Calculated properties

compound & symmetry & method & remark & net moment per formula unit [μB] \\
\hline
tetragonal Nd$_2$SbTe & #123 & r2SCAN+rVV10 & 4f moments left out & 0.00 \\
La2YFeN4 & Pmmm & r2SCAN meta-GGA & - & 0.00 \\
rhombohedral Ba$_7$PoS$_6$ & #148 & r2SCAN+rVV10 & - & 0.00 \\
LiLa2RuO6 & P21/c & GGA-PBEsol & - & 0.00 \\
KBi2Cl7 & Cmmm & r2SCAN+rVV10 & - & 0.00 \\
monoclinic Cu$_6$PtO$_8$ & #10 & HSE06 hybrid DFT & the magnetic order is undecided & 1.5 \\
FeCo6Ni5 & P3m1 & r2SCAN meta-GGA & another spin order may be lower & 17.36 \\
rhombohedral Co$_5$Be$_3$GeSi & #160 & r2SCAN meta-GGA & - & 0.00 \\
orthorhombic GaAl$_2$N$_3$ & #36 & HSE06 hybrid DFT & - & 0.00 \\
hexagonal SmMn$_6$Sn$_4$Ge$_2$ & #191 & r2SCAN meta-GGA & 4f moments left out & 0.00 \\
trigonal Sn$_2$VS$_3$Te$_3$ & #156 & mBEEF & another spin order may be lower & 1.34 \\
triclinic Sr$_2$VRuO$_6$ & #2 & r2SCAN meta-GGA & another spin order may be lower & 2.19 \\
Y3MnAl3SiGe & P-6 & MS2 & another spin order may be lower & 2.13 \\
orthorhombic Cu$_2$NiSiSe$_4$ & #31 & GGA-PBEsol & another spin order may be lower & 0.67 \\
Fe4N & Pm-3m & GGA-PBEsol & - & 7.89 \\
cubic TiCoIrGa & #216 & r2SCAN meta-GGA & - & 0.00 \\
trigonal Hg$_3$SiS$_2$F$_6$ & #164 & vdW-DF-cx & - & 0.00 \\
ZrNb2Te6 & P-31m & r2SCAN+D4 & the magnetic order is undecided & 0.00 \\
orthorhombic La$_3$CuAu & #63 & r2SCAN meta-GGA & - & 0.00 \\
triclinic Ni$_3$InIO$_8$ & #2 & r2SCAN+U & - & 0.00 \\
ilmenite-type NaBiO$_3$ & - & r2SCAN meta-GGA & - & 0.00 \\
tetragonal FeAlSn & #107 & r2SCAN+SOC & other calculations of this phase find no net moment & 1.00 \\
tetragonal TaMn$_4$Ni & #123 & r2SCAN meta-GGA & - & 0.00 \\
tetragonal BaPd$_4$Sn$_2$ & #140 & GGA-PBE & - & 0.00 \\